- InZnSr [P6₃/mmc, hexagonal]: r2SCAN quadrupole coupling size (Zn) 23.2 MHz, highest NQR line (Zn) 6.96 MHz, field gradient Vzz (In) 18.4 ×10²¹ V/m², field gradient's asymmetry (In) 0.00, quadrupole coupling size (In) 343 MHz, highest NQR line (In) 57.1 MHz
- Be₂ScC₂ [P3̄m1, trigonal]: r2SCAN resistivity at 300 K of a square wire 8 nm wide in r2SCAN 22.0 μΩ cm
- PuGaTl₂Br₆ [P2₁/c, monoclinic]: r²SCAN+U other spins edge below the valence band top 0.36 eV, other spins edge above the conduction band bottom 1.51 eV
- ferroelectric Al₂BaO₄: r2SCAN powder d 0.01 pm/V, largest d with pump and harmonic polarised alike 0.02 pm/V, Miller ratio 0.001 pm/V
- VBaO₃Cl [Pnma, orthorhombic]: r2SCAN isochoric specific heat at 298 K 0.437 J/(g K)
- BeS [P42/mnm]: BEEF-vdW computed smallest direct gap 4.178 eV
- CoRuV₆ [Pm3̄, cubic]: PET-OMat-S (machine-learned potential) formation energy -0.21 eV per atom
- alpha-IrV, -1.2% uniaxial strain along [010]: r2SCAN lowest optical phonon at the zone centre (negative if imaginary) 123.6 cm⁻¹
- Mg₄Ca₃Sr₂ [P3̄m1, trigonal]: r2SCAN volume 35.4 Å³ per atom
- Li2Ba2US5 [C2/m]: r2SCAN nearest neighbours (Li–S) 2.34 Å, nearest neighbours (U–S) 2.65 Å, nearest neighbours (Ba–S) 3.11 Å
- TiHfCSe [P3̄m1, trigonal]: r2SCAN field gradient Vzz (Hf) 3.83 ×10²¹ V/m², field gradient's asymmetry (Hf) 0.00, quadrupole coupling size (Hf) 312 MHz, highest NQR line (Hf) 66.8 MHz, field gradient Vzz (Ti) 1.41 ×10²¹ V/m², field gradient's asymmetry (Ti) 0.00
- cotunnite-type SrH₂ [Pnma, orthorhombic]: r2SCAN electron Frohlich coupling 1.68, electron polaron binding 203 meV, hole Frohlich coupling 3.24, hole polaron binding 401 meV, mean longitudinal polar phonon 118 meV
- Ni4CuAg2 [Cmcm]: MACE-MPA-0 (machine-learned potential) formation energy 0.16 eV per atom
- C12H6Li2O4 [P21/c], H vacancy, site 4e at 0.5 0.05 0.17: r²SCAN+rVV10 with HSE06 band edges (remark: further charges may be stable) transition level above valence band (+1/0) 0.59 eV, transition level below conduction band (+1/0) 2.68 eV
- K5IrO6 [C2/m]: r2SCAN sizes of spin moments (with spin-orbit coupling, Ir) 0.68 μB
- Al₈Mn₄La [I4/mmm, tetragonal]: r2SCAN thermal expansion at 300 K (a) 13.0 ppm/K, thermal expansion at 300 K (b) 13.0 ppm/K, thermal expansion at 300 K (c) 18.9 ppm/K
- Co₅Sc [F4̄3m, cubic]: r2SCAN volume 12.5 Å³ per atom
- K2CuCdSiAs3 [Pm], (010) surface: r²SCAN+rVV10 surface energy 0.34 J/m²
- BaCa2RhO5 [Immm]: r2SCAN rms displacement along one axis at 298 K (Ba) 0.084 Å, rms displacement along one axis at 298 K (Ca) 0.074 Å, rms displacement along one axis at 298 K (Rh) 0.053 Å, rms displacement along one axis at 298 K (O) 0.090 Å
- PbCs₄Cl₆ [R3̄c, rhombohedral], electrons: HSE06 + spin-orbit coupling (remark: The electrons are so heavy that they may hop rather than move in bands, which the calculation assumes) Seebeck coefficient at 300 K (doping 1e+18 per cm³) -686 μV/K, Seebeck coefficient at 300 K (doping 1e+19 per cm³) -488 μV/K, Seebeck coefficient at 300 K (doping 1e+20 per cm³) -289 μV/K, Seebeck coefficient at 300 K (doping 1e+21 per cm³) -85 μV/K
- AuAg₃Ca₂ [Cm, monoclinic]: r2SCAN mean Bader basin volume (Ca) 14.7 Å³, mean Bader basin volume (Ag) 25.7 Å³, mean Bader basin volume (Au) 29.9 Å³
- Pt₂Mo [Immm, orthorhombic]: r2SCAN resistivity times mean free path along worst axis 15.2 ×10⁻¹⁶ Ω m²
- ULa₃O₆Cl₃ [P6₃/m, hexagonal], at 300 K: r2SCAN lattice thermal conductivity (a) 1.1 W/(m K), lattice thermal conductivity (b) 1.1 W/(m K), lattice thermal conductivity (c) 2.8 W/(m K)
- C₈H₁₆Cl₂S₂Se [C2/c, monoclinic]: r²SCAN+rVV10 gap slope with pressure -4.2 meV/GPa, computed gap slope with log volume 0.06 eV, computed least direct gap slope with log volume 0.04 eV, hydrostatic bulk modulus 13.6 GPa